MoAl5 (P6322, No. 182) by DFT-HSE06 → calculated bandgap 0.00 eV
IO2 (P21/c, No. 14) by r2SCAN with spin–orbit coupling → spin-orbit-induced spin splitting in the valence band 0.00 meV, linear-in-k valence-band spin-splitting parameter 0.00 eV Å, CB spin splitting 0.00 meV, coefficient α of the linear-in-k spin splitting in the conduction band 0.00 eV Å
BaIn2Se2S2 (Cccm, No. 66), holes by HSE06 with spin–orbit coupling → maximum S²σ/τ at room temperature for abs(S) ≥ 100 μV/K 5.3 ×10¹⁰ W/(m K² s)
WC(10-10)/SrBiO3(010) Schottky contact by r2SCAN+rVV10 with HSE06 band edges (remark: this method failed a lab check: a barrier's change between two metals on one substrate) → ΦBn 0.164 eV, ΦBp 0.926 eV
Cr4N (Cmmm, No. 65) by MACE-MPA-0 (machine-learned potential) → bulk modulus B 258 GPa
amorphous Ta47Bi19Hf18Ti16 oxide by r2SCAN+rVV10 (remark: a learned potential made the glass; this method failed its lab check; its conductivities tend to be low) → κAF(300 K) 0.685 W m⁻¹ K⁻¹, coefficient of thermal diffusivity at room temperature 0.299 mm²/s
CsGdBeTe3 (Cmcm, No. 63) by r2SCAN+rVV10 shifted to the HSE06 gap → calculated onset energy in excess of the band gap Eg 0.14 eV, direct absorption onset at α = 10 μm⁻¹ 2.65 eV, direct absorption coefficient at 589 nm 0.85 per μm, ideal solar cell efficiency for a 0.5 μm thick absorber with direct absorption only 18.2 %
Sr2AuO3 (Cmcm, No. 63) by DFT-HSE06 → calculated smallest direct gap 3.06 eV, calculated band gap with SOC 2.85 eV
La8Bi3Te4Se (R-3m, No. 166) by r2SCAN+rVV10 → Vzz(Bi) -2.48 ×10²¹ V/m², bismuth electric field gradient (EFG) asymmetry parameter 0.97, modulus of the bismuth nuclear quadrupole coupling e²Qq/h 25.3 MHz, highest pure quadrupole resonance frequency of bismuth 3.88 MHz, Vzz(Se) 0.81 ×10²¹ V/m², selenium electric field gradient (EFG) asymmetry parameter 0.00
ZrAlGe (Cmcm, No. 63) by DFT-r2SCAN → n(Ge 4p) per atom summed over filled states 2.7, centroid of the occupied Ge 4p PDOS (EF = 0) -3.17 eV
C9H10NO9Sm (P-1, No. 2) by r2SCAN+rVV10 (remark: 4f levels left out) → E_exfol 42.3 meV Å⁻², per-atom exfoliation energy 43 meV per atom, ionization potential of the 2D sheet 5.02 eV, monolayer electron affinity 1.86 eV
Rb3K(CO3)2 (P-3m1) by DFT-r2SCAN → electron density-of-states effective mass 0.57 mₑ, Nc at room temperature 1.1e+19 cm⁻³, energy separation between the two lowest conduction bands 1.67 eV, mh* 5.3 mₑ, density of states effective mass of holes 6.4 mₑ, effective valence band density of states (300 K) 4e+20 cm⁻³
CaScTaNbO3N3(10-11) slab (R3, No. 146) by DFT-r2SCAN → surface energy per unit area 1.58 J/m²
Bi3SnO7 (C2221, No. 20) by r2SCAN shifted to the HSE06 gap → calculated onset energy in excess of the band gap Eg 0.07 eV, direct absorption onset at α = 10 μm⁻¹ 0.76 eV, direct absorption coefficient at 589 nm 9.6 per μm, ideal solar cell efficiency for a 0.5 μm thick absorber with direct absorption only 21.3 %
ScHfTi2Sb2(100) slab (I4mm, No. 107), 7.9 Å thick by DFT-r2SCAN → surface energy per unit area 1.64 J/m²
Y2AlCo3 (R-3m, No. 166), at the lattice parameters of Y2FeCo3 by MS2 → near-Fermi-level density of states (DOS, window half-width ≈ 0.2 eV) 0.921 states/eV per atom
KPS (P21/m, No. 11) by SevenNet-0 (machine-learned potential) → lowest optical-branch frequency at the BZ center (negative for an imaginary mode) 58.02 cm-1
V5Mo (P-3m1, No. 164) by DFT-r2SCAN → partial DOS of V 3d states at EF per eV and V atom 1.09, partial DOS of Mo 4d states at EF per eV and Mo atom 0.42
HfC(100)/SiO2(001) (P41212) stack by r2SCAN+rVV10 → shortest distance across the interface 1.86 Å
P42/mnm RuO2(100) on Fm-3m ZrO2(111) by r2SCAN+rVV10 (remark: this method failed a lab check: work of separation) → ideal work of separation (W_sep) 2.06 J/m²
VBi (Pmma) by r2SCAN+rVV10 → N(EF) 0.45 per eV per atom
TiMnPdCd (Pmmm, No. 47) by MS0 (remark: doubtful) → net magnetic moment μ 0.39 μB per atom
ErYO2Se (P3m1, No. 156) by r2SCAN shifted to the HSE06 gap (remark: 4f levels left out) → direct absorption onset at α = 1 μm⁻¹ 4.10 eV, calculated onset energy in excess of the band gap Eg 0.93 eV, direct absorption onset at α = 10 μm⁻¹ 4.85 eV, direct absorption coefficient at 589 nm 0.00 per μm, ideal solar cell efficiency for a 0.5 μm thick absorber with direct absorption only 0.2 %
Sc3AgGa2 (P-3m1, No. 164) by DFT-r2SCAN (remark: metallic, and in good metals electrons carry most of the heat) → B/G 2.52, speed of longitudinal sound waves 4.91 km/s, sound velocity vT (shear mode) 2.50 km/s, vm 2.81 km/s, characteristic Debye temperature Θ 312 K, minimum lattice contribution to the thermal conductivity 0.77 W m⁻¹ K⁻¹